Computed values

compound & symmetry & method & result \\
\hline
CH$_5$PO$_3$N$_2$ & P$\bar{1}$ & HSE06+D3 & cell volume V (24 atoms) 219.6 Å³; volume per atom 9.150 Å³ \\
HfZr$_2$Pt$_4$Bi$_4$ & I$\bar{4}$2m & GGA-PBEsol & cell volume V 530.2 Å³; number of formula units Z 2 \\
hcp Cd & - & PET-OMAD-S (machine-learned potential) & cell volume V 41.93 Å³; number of atoms in the cell 2 \\
SrAgGa$_2$Sn & Imm2 & SevenNet-l3i5 (machine-learned potential) & cell volume V 239.7 Å³; number of formula units Z 2 \\
Rb$_3$VF$_6$ & R$\bar{3}$m & r²SCAN+U & cell volume V (hexagonal axes, Z = 3) 583.5 Å³ \\
HfCuGe$_2$ & P4/nmm & r²SCAN & cell volume V 129.0 Å³; number of formula units Z 2; volume per atom 16.13 Å³ \\
Ga2SeS & R3m & PET-OMat-S+D3(BJ) (machine-learned potential) & cell volume V (hexagonal axes) 276.0 Å³; number of formula units Z 3 \\
AgAsO$_4$ & C2/c & r²SCAN+rVV10 & cell volume V (Z = 4) 343.2 Å³ \\
HgZn$_4$Te$_5$ & P3m1 & SOGGA & cell volume V 576.7 Å³; number of formula units Z 2; volume per atom 28.83 Å³ \\
Ni5O8 & P63mc & r²SCAN+U & cell volume V (26 atoms) 248.8 Å³ \\
KCo$_2$Se$_2$ & I4/mmm & r²SCAN & cell volume V (10 atoms) 208.9 Å³ \\
K$_2$NiCl$_6$ & P6$_3$mc & r²SCAN+rVV10 & cell volume V (Z = 2) 423.2 Å³; volume per atom 23.51 Å³ \\
zinc-blende BN & - & revPBE & cell volume V 47.86 Å³; number of atoms in the cell 8 \\
Ta$_3$Se$_2$ & I4/mmm & vdW-DF-cx & cell volume V (Z = 2) 190.1 Å³ \\
CdZn$_3$STe$_3$ & Amm2 & LDA & cell volume V (16 atoms) 427.7 Å³ \\
TaV$_3$Te$_8$ & R$\bar{3}$m & r²SCAN+rVV10 & cell volume V (hexagonal axes) 1960 Å³; number of formula units Z 6 \\
CoNi$_2$Si$_3$ & P2$_1$/m & r²SCAN & cell volume V 134.3 Å³; number of formula units Z 2 \\
NaCa$_3$GeSe$_3$ & I$\bar{4}$3m & r²SCAN & cell volume V (Z = 8) 1672 Å³ \\
CdHg2TeSeS & Cc & r²SCAN & cell volume V (Z = 4) 716.9 Å³ \\
Ag$_2$NaInBr$_4$ & P2/m & GGA-PBEsol & cell volume V 210.7 Å³; number of formula units Z 1 \\
KZnSeF & P4/nmm & r²SCAN+rVV10 & cell volume V 166.2 Å³; number of atoms in the cell 8 \\
Bi2Se & P-3m1 & vdW-DF-cx & cell volume V 374.9 Å³; number of formula units Z 4; volume per atom 31.24 Å³ \\
La$_2$Ag$_2$SiZn & P3m1 & BEEF-vdW & cell volume V 147.9 Å³; number of atoms in the cell 6; volume per atom 24.66 Å³ \\
Li$_2$Y$_6$N$_7$ & R$\bar{3}$m & r²SCAN & cell volume V (hexagonal axes) 613.4 Å³; number of atoms in the cell 45 \\
BaCu$_2$GaS$_4$ & I$\bar{4}$2m & r²SCAN & cell volume V 337.4 Å³; number of atoms in the cell 16 \\
In4Bi3Sb & P-43m & GAM & cell volume V 340.0 Å³; number of atoms in the cell 8 \\
ScZr$_2$B$_4$C & R$\bar{3}$m & r²SCAN & cell volume V (hexagonal axes) 262.6 Å³; number of atoms in the cell 24; volume per atom 10.94 Å³ \\
MgZrO$_3$ & R3c & r²SCAN & cell volume V (hexagonal axes) 344.7 Å³; number of atoms in the cell 30 \\
Hf$_2$Zr$_2$S$_7$Se & Cm & PET-MAD-S 1.6 (machine-learned potential) & cell volume V 572.9 Å³; number of formula units Z 2 \\
MgHfRh4Zn2 & P4/mmm & PET-MAD-S 1.6 (machine-learned potential) & cell volume V (8 atoms) 115.9 Å³ \\
Mg$_4$LaCd & P4/mmm & OFR2 & cell volume V (Z = 1) 143.2 Å³ \\
Zr$_3$ZnIn$_2$ & P4/mmm & HSE03 & cell volume V (Z = 1) 124.7 Å³ \\